orthorhombic GaHo$_3$S$_6$ (Cmc2$_1$) by DFT-r2SCAN → valence-band Fröhlich constant 1.54, E$_b$ (hole polaron) 56 meV, hole polaron effective mass 0.93 mₑ, mean longitudinal optical phonon energy 36 meV
orthorhombic Th$_2$S$_5$ (Pbcn) by DFT-r2SCAN → valence-band Fröhlich constant 1.24, E$_b$ (hole polaron) 40 meV, hole polaron effective mass 0.78 mₑ, mean longitudinal optical phonon energy 32 meV